[r2SCAN+rVV10] K2Sb2TeSe3 (space group P1): 3p orbital population per K atom (occupied states) = 6.0, occupied K 3p band center relative to the valence band maximum = -13.36 eV, 5s orbital population per Sb atom (occupied states) = 1.8, occupied Sb 5s band center relative to the valence band maximum = -8.40 eV, 5p orbital population per Sb atom (occupied states) = 2.6, 5s orbital population per Te atom (occupied states) = 1.8
[r2SCAN] ZnGa8Al2 (space group C2/m): 3d orbital population per Zn atom (occupied states) = 9.9, Zn 3d-band center vs. EF (occupied states) = -7.96 eV, 4s orbital population per Ga atom (occupied states) = 1.2, Ga 4s-band center vs. EF (occupied states) = -5.66 eV, 4p orbital population per Ga atom (occupied states) = 2.0, Ga 4p-band center vs. EF (occupied states) = -4.13 eV
[r2SCAN+U+rVV10] Ni(UO2)2(AsO4)2·12H2O (space group #2): 2p orbital population per O atom (occupied states) = 4.9, occupied O 2p band center relative to the valence band maximum = -3.13 eV
[r2SCAN+rVV10] C15H14N2O2 (space group Pc): 2p orbital population per C atom (occupied states) = 2.7, occupied C 2p band center relative to the valence band maximum = -5.17 eV, 1s orbital population per H atom (occupied states) = 0.7, occupied H 1s band center relative to the valence band maximum = -5.70 eV, 2p orbital population per O atom (occupied states) = 4.6, occupied O 2p band center relative to the valence band maximum = -4.27 eV
[r2SCAN] La5Cu2Au (space group #140): 5d orbital population per La atom (occupied states) = 2.3, La 5d-band center vs. EF (occupied states) = -1.41 eV, 4f orbital population per La atom (occupied states) = 0.1, La 4f-band center vs. EF (occupied states) = -1.25 eV, 3d orbital population per Cu atom (occupied states) = 9.7, Cu 3d-band center vs. EF (occupied states) = -3.16 eV
[r2SCAN] Sr2ScZrO6 (space group #14): 3d orbital population per Sc atom (occupied states) = 1.2, Sc 3d-band center vs. EF (occupied states) = -2.14 eV, 4d orbital population per Zr atom (occupied states) = 1.8, Zr 4d-band center vs. EF (occupied states) = -2.59 eV, 2p orbital population per O atom (occupied states) = 5.0, O 2p-band center vs. EF (occupied states) = -1.53 eV
[r2SCAN+rVV10] AuSb3Se3 (space group #11): 4p orbital population per Se atom (occupied states) = 4.4, Se 4p-band center vs. EF (occupied states) = -2.90 eV
[r2SCAN] YAuO3 (space group #11): 4d orbital population per Y atom (occupied states) = 1.2, occupied Y 4d band center relative to the valence band maximum = -3.19 eV, 5d orbital population per Au atom (occupied states) = 8.8, occupied Au 5d band center relative to the valence band maximum = -4.20 eV, 2p orbital population per O atom (occupied states) = 4.9, occupied O 2p band center relative to the valence band maximum = -2.84 eV